First-principles data

When LiAlSi3O8 in C2 is calculated with DFT-r2SCAN, the total spin moment per formula unit is 0.00 μB.

We ran DFT-r2SCAN on Ca3Pd2Bi3 in Cmcm and found that its total spin moment per formula unit is 0.00 μB.

We ran r2SCAN+rVV10 on FeAu5Ag2 in I4/mmm (remark: another spin order may be lower) and found that its magnetic moment is 3.46 μB per formula unit.

When TbAg3Cd3 in Fmm2 is calculated with DFT-r2SCAN (remark: 4f moments left out), the net magnetic moment per f.u. is 0.00 Bohr magnetons.

We ran DFT-r2SCAN on Y2ThNi2 in C2/m and found that its magnetic moment per formula unit is 0.00 μB.

We ran r2SCAN+D4 on Si2NH7 in P21 and found that its total magnetic moment is 0.00 μB per formula unit.

When NdOI in P4/nmm is calculated with DFT-r2SCAN (remark: other calculations of this phase find no net moment), the total magnetic moment is 3.0 μB/formula unit.

We ran HSEsol on NaLi6Pb8Cl24 in P-1 and found that its total spin moment per formula unit is 0.00 μB.

We ran DFT-r2SCAN on Tl2MgRh3F12 in R-3m and found that its net moment is 1.00 μB/formula unit.

When KAlH2F2 in P4/mmm is calculated with r2SCAN+rVV10, the total moment μ_tot is 0.00 μB per formula unit.

We ran DFT-r2SCAN on KCr3Si2O9 in P63/mmc and found that its total magnetic moment is 0.00 μB per formula unit.

When CsK2V3F12 in P-1 is calculated with r2SCAN+U, the net magnetic moment per f.u. is 6.00 Bohr magnetons.

We ran DFT-r2SCAN on Ti4V3 in R-3m and found that its total spin moment is 0.00 μB per formula unit.

We ran mTASK on thortveitite-type Cr2P2O7 (remark: not the ground state) and found that its total spin moment is 8.00 μB per formula unit.

We ran r2SCAN+rVV10 on CsBaSrPt in P3m1 and found that its net moment per formula unit is 0.00 μB.

When Hg8S in P-62m is calculated with r2SCAN+rVV10, the magnetic moment is 0.00 μB/formula unit.